DFT results

- intermetallic Ba₃Fe₂Sn₇ (Cmmm): r2SCAN unit cell volume (Z = 2) 693.6 Å³, volume per atom 28.90 Å³
- Zr₂SnB (zirconium tin boride) (R-3m): PBEsol+SOC unit cell volume (hexagonal axes, Z = 3) 226.2 Å³
- CaPd₂O₄ (calcium palladium oxide) (I4₁/a): r2SCAN unit cell volume 339.9 Å³, number of formula units Z 4
- Al₃P₂As (Immm): r2SCAN unit cell volume (Z = 2) 200.7 Å³, volume per atom 16.73 Å³
- Zn2PCl (I-42d): HSE06 unit cell volume 360.2 Å³, number of formula units Z 4
- Nb (Im-3m): ADP (force field) unit cell volume (2 atoms) 35.45 Å³, volume per atom 17.72 Å³
- K₂PbMnSe₄ (potassium lead manganese selenide) (I-42m): r2SCAN unit cell volume (16 atoms) 458.4 Å³
- GeSe (P63/mmc): vdW-DF-cx unit cell volume 93.41 Å³, number of formula units Z 2
- metallic silver (R-3m): SCC-DFTB (tight binding) unit cell volume (hexagonal axes) 173.6 Å³, number of atoms in the cell 9
- intermetallic Ir₂CuAl₆ (P-3m1): TM unit cell volume (Z = 1) 146.4 Å³, volume per atom 16.26 Å³
- YOsH₆ (yttrium osmium hydride) (R-3m): r2SCAN unit cell volume (hexagonal axes) 204.8 Å³, number of formula units Z 3
- BaPbZr₂O₆ (barium lead zirconium oxide) (Amm2): WC unit cell volume (20 atoms) 292.3 Å³
- LiBaLaHf₃O₉ (P3m1): PET-MAD-S 1.6 (machine-learned potential) unit cell volume (15 atoms) 210.8 Å³, volume per atom 14.06 Å³
- MnTh₂S₅ (manganese thorium sulfide) (C2/c): r2SCAN+rVV10 unit cell volume (Z = 4) 698.2 Å³
- Ga2SSe2 (Cm): LDA unit cell volume (10 atoms) 224.5 Å³, volume per atom 22.45 Å³
- Al₄Te₃S (Pm-3m): r2SCAN-L unit cell volume 185.1 Å³, number of formula units Z 1
- aluminium (Fm-3m): PBE unit cell volume 65.66 Å³, number of atoms in the cell 4
- SnMoS₂Se₂ (P-6m2): rVV10 unit cell volume (6 atoms) 133.1 Å³
- O3-lithium cobalt dioxide: PET-OMat-S (machine-learned potential) unit cell volume (hexagonal axes) 97.61 Å³, number of formula units Z 3, volume per atom 8.134 Å³
- Li₂PdO₂ (lithium palladium oxide) (Immm): PBE unit cell volume (Z = 2) 106.3 Å³, volume per atom 10.63 Å³
- GaAl₃P₃As (Pmm2): PET-OMat-S (machine-learned potential) unit cell volume 172.1 Å³, number of atoms in the cell 8
- Cr₂Pt₂AlGe (chromium platinum aluminum germanide) (P-6m2): r2SCAN unit cell volume (6 atoms) 89.34 Å³
- intermetallic Ag₃CuAl₄ (P4/mmm): r2SCAN unit cell volume 125.2 Å³, number of atoms in the cell 8
- CaTeO3 (P63mc): PBE unit cell volume 197.3 Å³, number of formula units Z 2